First-principles data

monoclinic Ga2S3 (Cc), Ta substituting for Ga (site 2 of 2), 1 in 12; r2SCAN meta-GGA; total magnetic moment per cell: 2 μB
Cs2PtP2 (#15), selenium replacing phosphorus, substitution level 1/12; r2SCAN meta-GGA; total magnetic moment per cell: 0.999 μB; highest spin magnetic moment among all atomic sites: 0.273 μB
cotunnite HfO2, gadolinium replacing hafnium, with 6.25% gadolinium; r2SCAN meta-GGA; total magnetic moment per cell: 6.095 μB; highest spin magnetic moment among all atomic sites: 6.729 μB
CaGeO3 (#148), neutral calcium vacancy, 40-site supercell; r2SCAN meta-GGA; total magnetic moment per cell: 2 μB; highest spin magnetic moment among all atomic sites: 0.339 μB
Ga3AlP3As (Pmm2), neutral Ga vacancy (site 3 of 3), 32-atom cell; DFT (PBEsol) (remark: doubtful: the moment doesn't fit the electron count, so bands are partly filled on this k-mesh); total magnetic moment per cell: 0.718 μB; highest spin magnetic moment among all atomic sites: 0.099 μB
AuPS2, neutral S-on-P antisite in a sheet, 32-atom cell; MS0; total magnetic moment per cell: 1 μB; highest spin magnetic moment among all atomic sites: 0.119 μB
inverse spinel CuGa2O4 (#74), silicon replacing gallium (4-fold site), substitution level 1/8; LDA+U; total magnetic moment per cell: 3.041 μB; highest spin magnetic moment among all atomic sites: 0.640 μB
Na2AcYS4 (#10), neutral actinium vacancy, 32-site supercell; PBEsol+SOC; total magnetic moment per cell: 2.966 μB; highest spin magnetic moment among all atomic sites: 0.253 μB; maximum absolute site-resolved orbital moment m_orb: 0.008 μB
Rb3FeO3 (#12), tin replacing iron, substitution level 1/6; r2SCAN meta-GGA; total magnetic moment per cell: 4 μB; highest spin magnetic moment among all atomic sites: 3.683 μB
CaTiO3 (#148), fluorine replacing oxygen, substitution level 1/24; r2SCAN meta-GGA; total magnetic moment per cell: 1 μB; highest spin magnetic moment among all atomic sites: 0.500 μB
zinc blende AlN, cobalt replacing aluminum, substitution level 1/27; r2SCAN+rVV10; total magnetic moment per cell: 4 μB; highest spin magnetic moment among all atomic sites: 2.715 μB
wolframite InTaO4 (#13), zinc replacing indium, substitution level 1/4; N12; total magnetic moment per cell: 1 μB; highest spin magnetic moment among all atomic sites: 0.095 μB
KNbP2O8 (C2/c), Ge substituting for P, 1 in 8; DFT (PBEsol); total magnetic moment per cell: 1 μB; highest spin magnetic moment among all atomic sites: 0.517 μB
zinc blende GaN (#216), bromine replacing nitrogen, substitution level 1/16; DFT (PBEsol) (remark: doubtful: the moment doesn't fit the electron count, so bands are partly filled on this k-mesh); total magnetic moment per cell: 0.518 μB; highest spin magnetic moment among all atomic sites: 0.016 μB
MgCd5Te6 (#115), neutral cadmium vacancy (site 2 of 3), 24-site supercell; r2SCAN meta-GGA (remark: doubtful); total magnetic moment per cell: 0.295 μB; highest spin magnetic moment among all atomic sites: 0.085 μB
Ba2SrB2O6 (#166), silicon replacing boron, substitution level 1/8; MS1; total magnetic moment per cell: 1 μB; highest spin magnetic moment among all atomic sites: 0.146 μB
RbK2I3 (#164), neutral iodine vacancy (next to 3 K and 3 Rb), 24-site supercell; DFT-LDA (remark: doubtful: the moment doesn't fit the electron count, so bands are partly filled on this k-mesh); total magnetic moment per cell: 0.889 μB; highest spin magnetic moment among all atomic sites: 0.026 μB
CoNi2Cu2Al5 (#99), zinc replacing copper (next to 8 Al, 5 Cu and 1 Ni), substitution level 1/8; DFT (PBEsol) (remark: doubtful); total magnetic moment per cell: 1.691 μB
LiLa2FeO6 (#148), chromium replacing iron, substitution level 1/4; r2SCAN+rVV10 (remark: not the ground state); total magnetic moment per cell: 10 μB; highest spin magnetic moment among all atomic sites: 2.452 μB
beta-Ba2TiO4, bromine replacing oxygen (site 1 of 4), substitution level 1/16; LAK; total magnetic moment per cell: 1 μB; highest spin magnetic moment among all atomic sites: 0.598 μB
Cs2SbSnH (P-1), Si substituting for Sb, 1 in 6; PBE0; total magnetic moment per cell: 1 μB; highest spin magnetic moment among all atomic sites: 0.182 μB
Sr2MnWO6 (#14), neutral strontium vacancy, 40-site supercell; DFT (PBEsol) (remark: not the ground state); total magnetic moment per cell: 18 μB; highest spin magnetic moment among all atomic sites: 3.905 μB
HgMnO3 (#148), neutral mercury vacancy, 40-site supercell; DFT (PBEsol) (remark: doubtful: the moment doesn't fit the electron count, so bands are partly filled on this k-mesh); total magnetic moment per cell: 1.549 μB; highest spin magnetic moment among all atomic sites: 2.361 μB
K2AsHF6 (#1), neutral fluorine vacancy (site 4 of 6), 30-site supercell; DFT (PBEsol); total magnetic moment per cell: 1 μB; highest spin magnetic moment among all atomic sites: 0.158 μB